Within AMSET without the carriers' screening of phonons (r2SCAN's bands fitted to HSE06's, with spin-orbit coupling), TlIn5S6 (P21/m) is found to have a share of polar phonons in the pure crystal's scattering of electrons at 900 K of 96 %, a ratio of the best axis's peak power factor with electrons at 900 K by AMSET to the worst axis's at that doping of 8.5, a peak power factor with electrons at 900 K by AMSET along the best axis of 9.4 μW/(cm K²), a conductivity with 10¹⁹ electrons per cm³ at 900 K by AMSET of 8 S/cm and a mobility with 10¹⁹ electrons per cm³ at 900 K by AMSET of 5 cm²/(V s).
Mg6Se5S (C2/m, no. 12) was studied in AMSET without the carriers' screening of phonons (r2SCAN's bands fitted to HSE06's, with spin-orbit coupling), where its share of polar phonons in the pure crystal's scattering of electrons at 900 K equals 99 %, its ratio of the best axis's peak power factor with electrons at 900 K by AMSET to the worst axis's at that doping equals 1.1, its peak power factor with electrons at 900 K by AMSET along the best axis equals 10.3 μW/(cm K²), its conductivity with 10¹⁹ electrons per cm³ at 900 K by AMSET equals 24 S/cm and its mobility with 10¹⁹ electrons per cm³ at 900 K by AMSET equals 15 cm²/(V s).